Task: estimate the r²SCAN+rVV10 result for Na3 Pa2 Te6 Y1 (C2/m).
Answer: n(Te 5p) per atom summed over filled states 4.6 and EF-referenced center of mass of the occupied Te 5p partial DOS -3.33 eV

Task: estimate the DFT-r2SCAN result for ScGa2 on AlGaSb2(001).
Answer: specific interfacial energy 0.55 J m-2

Task: estimate the WC result for ordered Cd₀.₄Zn₀.₆Se (Imm2) (remark: doubtful: it includes the strain energy of another functional's geometry).
Answer: formation energy -0.62 eV atom⁻¹

Task: estimate the DFT-r2SCAN result for the (010) surface plane of La1 Ni4 Ru1 (Cmmm).
Answer: surface energy per unit area 1.90 J m-2

Q: What does DFT-r2SCAN give for PdCuAg (C2/m)?
A: The interband ε2 at 3 eV is 9.1 and the interband ε2 at 5 eV is 4.6.

Task: estimate the r²SCAN+rVV10 result for Ho1 K2 Se4 Y1 (P2/m).
Answer: ⟨V_Bader⟩(K) 21.1 Å³, ⟨V_Bader⟩(Ho) 16.1 Å³, ⟨V_Bader⟩(Y) 15.2 Å³ and ⟨V_Bader⟩(Se) 38.2 Å³

Q: What does r²SCAN+rVV10 give for K2 Se4 Sr1 Zr1 (P2/m)?
A: The conduction-band effective mass along b is 0.29 m_0, the electron effective mass at 2° from [101] is 1.3 m_0 and the electron effective mass at 2° from [101̄] is 6.2 m_0.

Task: estimate the r²SCAN+SOC result for Co2 Pt1 Ti1 (P4/mmm).
Answer: μ_orb of Ti (spins ∥ c) -0.011 μB

Q: What does r²SCAN+rVV10 give for glassy Ti₂₇Ba₉.₅O₆₃.₅ (remark: a learned potential made the glass)?
A: The volumetric mass density is 4.42 g/cm^3.

Q: What does r²SCAN with HSE06 band edges give for Al on Zn's site in Zn2SeS (R3m) (site 3a at 0 0 0, in the growth that favours it most)?
A: The defect formation energy with EF halfway between the VBM and CBM is -0.18 eV.

Task: estimate the DFT-HSE06 result for Cs2SeI4 (I4/mmm).
Answer: computed band gap 2.39 eV

Task: estimate the r²SCAN+rVV10 result for Sr5CaTe6 (C2/m).
Answer: average on-site force constant of Sr 66 N/m, average on-site force constant of Ca 52 N/m and average on-site force constant of Te 68 N/m

Q: What does DFT-r2SCAN give for Ir1 Li2 O6 Tl2 (C2/m)?
A: The ⟨V_Bader⟩(Li) is 3.4 Å³, the ⟨V_Bader⟩(Tl) is 18.4 Å³, the ⟨V_Bader⟩(Ir) is 11.4 Å³ and the ⟨V_Bader⟩(O) is 14.6 Å³.

Q: What does DFT-r2SCAN give for the (001) surface plane of As1 Cd3 Cr8 In1 S12 Se3 (P1) (remark: may be polar)?
A: The surface energy per unit area is 0.77 J m-2.

Q: What does r²SCAN+rVV10 give for As2 Ba1 Ca1 Cd1 (Cmc2₁)?
A: The formation energy is -1.19 eV atom⁻¹.

Task: estimate the DFT-r2SCAN result for Ca1 Li1 Sb1 (I4/mmm).
Answer: min. optical phonon freq. at Γ (imag. as negative) 64.93 cm^-1

Q: What does DFT-PBEsol give for ZrTiPd2Si2 (I-4)?
A: The formation energy is -0.29 eV atom⁻¹.

Task: estimate the DFT-HSE06 result for Ca1 K1 O4 V1 (Cmcm).
Answer: computed band gap 5.41 eV

Q: What does r²SCAN+rVV10 give for thortveitite-type Sc2Ge2O7 (C2/m)?
A: The modulus of elasticity in shear is 60 GPa and the Young's modulus is 160 GPa.

Task: estimate the r²SCAN and r²SCAN+rVV10 result for H4 Li1 N2 Rb1 (Pnma).
Answer: εs 8.1

Task: estimate the DFT-r2SCAN result for TaVRhPt (Pmmm) (remark: metallic, and in good metals electrons carry most of the heat).
Answer: bulk modulus divided by modulus of rigidity 1.96, longitudinal sound velocity vL 5.19 km s⁻¹, vt 2.86 km s⁻¹, mean sound velocity vm 3.19 km s⁻¹, θD 385 K and glass limit of κ_lat 1.0 W/m·K

Task: estimate the DFT-r2SCAN result for Ca3 Sn2 (P4/mbm).
Answer: net magnetization 0.10 μB per atom

Task: estimate the DFT-r2SCAN result for In1 Mn1 S3 Zr1 (Cmcm) (remark: metallic, and in good metals electrons carry most of the heat).
Answer: bulk modulus divided by modulus of rigidity 1.49, longitudinal sound velocity vL 3.74 km s⁻¹, vt 2.22 km s⁻¹, mean sound velocity vm 2.46 km s⁻¹, θD 263 K and glass limit of κ_lat 0.59 W/m·K

Task: estimate the r²SCAN+rVV10 with HSE06 band edges result for the C(As) defect in As1 K2 Mg2 P1 (P4mm).
Answer: no. of unpaired e⁻ (charge +1) 2, no. of unpaired e⁻ (charge 0) 1 and no. of unpaired e⁻ (charge -1) 0.00

Task: estimate the DFT-r2SCAN result for Lu2GeI2 (R-3m).
Answer: formation energy -1.32 eV atom⁻¹

Task: estimate the r²SCAN+rVV10 result for fcc Pd(110) grown on trigonal Si₃N₄(101̄0) (remark: this method failed a lab check: work of separation).
Answer: work of separation 2.62 J m-2

Task: estimate the DFT-r2SCAN result for Mo4 Na5 O16 Y1 (I4₁/a).
Answer: C16 -7.0 GPa

Task: estimate the DFT-r2SCAN result for PdGeTe (Pca21).
Answer: modulus of elasticity in shear 45.5 GPa, Young's modulus 118 GPa, Poisson ratio (ν) 0.29, crystal density 8.02 g/cm^3, bulk modulus B 94.7 GPa and universal elastic anisotropy (AU) 0.45

Q: What does DFT-r2SCAN give for Cd1 Cs4 F12 Mg3 (R3̄m)?
A: The linear pressure coefficient of Eg is 135 meV/GPa, the computed band gap volume deformation potential is -7.14 eV, the computed hydrostatic deformation potential of the lowest direct gap (dE/d ln V) is -8.08 eV and the bulk modulus B is 52.9 GPa.

Q: What does r²SCAN+D4 give for the neutral V(Al) defect (site 1 of 5) in aluminium nitride (R3m) (70-atom cell)?
A: The total magnetization of the cell is 3 μB and the largest local spin magnetic moment μ_spin is 0.532 μB.

Task: estimate the DFT-PBEsol result for Ba1 Ca2 Cd1 O8 Si2 (P3̄m1).
Answer: formation energy -2.76 eV atom⁻¹

Q: What does r²SCAN+rVV10 with HSE06 band edges give for the V(Se) defect in ordered BaSe₀.₅S₀.₅ (R3̄m) (in the growth that favours it most) (remark: further charges may be stable)?
A: The defect formation energy at the valence band maximum (q = +2) is -4.16 eV, the defect formation energy at the valence band maximum (q = +1) is -2.51 eV and the defect formation energy at the valence band maximum (q = 0) is 0.36 eV.